Simulation summary

At the r²SCAN level, Cu3VTeS3 (space group R3m, #160) (at T = 600 K) shows a lattice heat conductivity of 3.5 W/mK, a lattice thermal conductivity without isotope scattering of 3.5 W/mK, a lattice thermal conductivity at a grain size of 100 nm of 2.1 W/mK, a lattice thermal diffusivity α_L of 1.8 mm²/s, an isochoric volumetric heat capacity of 1.93 MJ/(m³ K) and a heat-capacity-weighted anharmonic linewidth (% of frequency) of 4.2.

At the r²SCAN+U level, trigonal Co3B7O13Cl boracite shows a separation of the two highest valence bands in the VBM spin channel of 0.01 eV.

According to r²SCAN, the (11-20) facet of ZrTe (space group P-6m2, #187) has a surface energy σ of 1.1 J/m².

At the r²SCAN+rVV10 with HSE06 band edges level, nickel monoboride (010) on Sr4P2O (001) (remark: this method failed a lab check: a barrier's change between two metals on one substrate) shows an electron Schottky barrier of 0.58 eV and a hole Schottky barrier of 1.32 eV.

According to r²SCAN, La2Pd2Ge (space group Immm, #71) has a real part ε_1 of the complex permittivity for 633 nm light of 4.0 and an optical dielectric constant (imaginary part, 633 nm) of 19.

At the HSE level, the boron-germanium pair (B_Si–Ge_Si) in β-Si3N4 shows an E_bind for E_F at the VBM (positive means attraction) of 0.16 eV, an E_bind for E_F at midgap (positive means attraction) of 0.12 eV and an E_bind for neutral defects (positive means attraction) of 0.16 eV.

According to r²SCAN, ErCo12B6 (space group R-3m, #166) (remark: metallic, and in good metals electrons carry most of the heat) has a ratio of bulk to shear moduli (K/G) of 1.88, a speed of sound (longitudinal) of 6.63 km/s, a shear wave velocity of 3.70 km/s, a mean acoustic wave velocity of 4.11 km/s, a T_Debye of 574 K and a minimum lattice thermal conductivity κ_min of 1.7 W/mK.

At the G0W0@r²SCAN, plus r²SCAN's shift by spin-orbit coupling level, ZnB12O14(OH)10 (space group P2_1/c, #14) (using the r2SCAN-rVV10 relaxed structure) shows a computed energy gap of 9.5 eV.

At the r²SCAN level, CaF2 (space group P4_2/mnm, #136) (at T = 300 K) shows a median free path of the heat carriers of 7.5 nm, a median speed of heat-carrying phonons of 3.3 km/s and a median lifetime of heat-carrying phonons of 2.2 ps.

According to r²SCAN+rVV10, ordered LaSb0.8As0.2 (space group I4/mmm, #139) has a K_0 of 59 GPa.

At the r²SCAN+rVV10 level, the iron diphosphide (010)/copper gallium sulfide (103) interface shows a separation work of 0.983 J/m², a shortest nearest-neighbor distance across the interface of 2.20 Å and an interface dipole of -0.143 eV.

According to PBEsol+DMFT at 600 K with a fixed double counting, Pd7RhSe8 (space group P-4) (double counting: fixed, bands: pbesol, kelvin: 600) has a DMFT magnetic-ion character of the band-edge states (lesser of the two edge values, 0 if there is no gap or a broad band defines it) of 0.00 %.

At the r²SCAN level, ordered PdGe0.75Si0.25 (space group Pm, #6) shows an ε_2 at 0.5 eV excluding the intraband (Drude) term of 51, an ε_2 at 0.75 eV excluding the intraband (Drude) term of 30, an ε_2 at 1 eV excluding the intraband (Drude) term of 26, an ε_2 at 1.25 eV excluding the intraband (Drude) term of 21, an ε_2 at 1.5 eV excluding the intraband (Drude) term of 20 and an ε_2 at 2 eV excluding the intraband (Drude) term of 21.

At the r²SCAN level, Sc2GeP (space group R-3m, #166) shows a volume of 20 Å³ per atom.

According to r²SCAN+rVV10, GaSiAsSe (space group P3m1, #156) (at T = 600 K) has a 50% thermal conductivity accumulation frequency at 100 nm grain size of 75 1/cm and a 90% thermal conductivity accumulation frequency at 100 nm grain size of 133 1/cm.

According to r²SCAN, La2Au3In (space group Fmmm, #69) has a L* value of 79, a CIELAB a* of -2, a b* value of 14 and a CIELAB chroma C* of 14.

At the GGA-PBEsol level, ZrV3B8 (space group P6/mmm, #191) shows an average DOS within approximately ±0.4 eV of the Fermi level of 0.344 states/eV per atom, a Hill-averaged shear modulus G_H of 250.1 GPa, a Hill Young's modulus E_H of 580.1 GPa, an elastic tensor component C11 of 663.8 GPa, an elastic tensor component C12 of 101.4 GPa and an elastic tensor component C13 of 138.0 GPa.

According to r²SCAN+SOC, selenium substituting for sulfur (Se_S) in Y8BTe4S3 (space group R-3m, #166) (1 in every 6 substituted) has an average DOS within approximately ±0.4 eV of the Fermi level of 0.321 states/eV per atom.

At the r²SCAN+rVV10 level, the tantalum pentoxide (110)/boron phosphide (110) interface shows a separation work of 0.80 J/m², a shortest nearest-neighbor distance across the interface of 1.48 Å and an interface dipole of -1.29 eV.

At the r²SCAN level, Zr4TaFe5 (space group P4/mmm, #123) shows a DOS at E_F of 0.47 per eV per atom.

According to r²SCAN, CaZnP14 (space group Pnma, #62) has a cohesive energy per atom of 3.45 eV atom⁻¹ and a crystal density of 2.73 g/cm3.

According to r²SCAN+rVV10, YInBi2 (space group P4/mmm) has a ρ × λ (worst axis) of 10.9 ×10⁻¹⁶ Ω m².

According to PBE0, the aluminum-lithium pair (Al_Mg–Li_Mg) in B1 MgO has an E_bind for Al_Mg^{•} + Li_Mg^{×} -> (Al_Mg-Li_Mg)^{•} (positive means attraction) of 0.12 eV and an E_bind for Al_Mg^{•} + Li_Mg′ -> (Al_Mg-Li_Mg)^{×} (positive means attraction) of 0.44 eV.

According to r²SCAN, Nb4Ti3Mo2 (space group P-3m1) has an electrical resistivity at 300 K of 59 μΩ cm.